Computed values

| formula | symmetry | method | result |
|---|---|---|---|
| rock-salt CaSe | Fm-3m | PBE | volume 27 Å3/atom |
| CoWI5 (cobalt tungsten iodide) | C2/m, no. 12 | r2SCAN+U+rVV10 | maximum atomic magnetic moment μ_max 2.59 Bohr magnetons; saturation magnetization 0.00 T |